{"formula": "Mg2InSbN4", "sg": "Pmn21", "xc": "r²SCAN", "remark": "signs depend on the cell's orientation", "ions' part of the Pockels coefficient (r33) [pm/V]": -1.64, "ions' part of the Pockels coefficient (r23) [pm/V]": 1.11, "ions' part of the Pockels coefficient (r13) [pm/V]": 0.84, "ions' part of the Pockels coefficient (r51) [pm/V]": 0.52, "ions' part of the Pockels coefficient (r42) [pm/V]": 0.58}
{"formula": "ZnO", "sg": "F-43m", "xc": "r²SCAN", "remark": "signs depend on the cell's orientation", "ions' part of the Pockels coefficient (r41) [pm/V]": -0.38}
{"formula": "Sn4Se3S", "sg": "Pm", "xc": "r²SCAN and r²SCAN+rVV10", "remark": "signs depend on the cell's orientation", "ions' part of the Pockels coefficient (r33) [pm/V]": 3.78, "ions' part of the Pockels coefficient (r11) [pm/V]": -1.35, "ions' part of the Pockels coefficient (r62) [pm/V]": -1.11, "ions' part of the Pockels coefficient (r13) [pm/V]": 0.83, "ions' part of the Pockels coefficient (r21) [pm/V]": -0.97, "ions' part of the Pockels coefficient (r31) [pm/V]": 0.60}
{"formula": "Ag2 Ga1 Sc1 Se4", "sg": "I-4", "xc": "r²SCAN and r²SCAN+rVV10", "remark": "signs depend on the cell's orientation", "ions' part of the Pockels coefficient (r41) [pm/V]": -2.15, "ions' part of the Pockels coefficient (r63) [pm/V]": -1.96, "ions' part of the Pockels coefficient (r13) [pm/V]": 0.58, "ions' part of the Pockels coefficient (r51) [pm/V]": 0.54}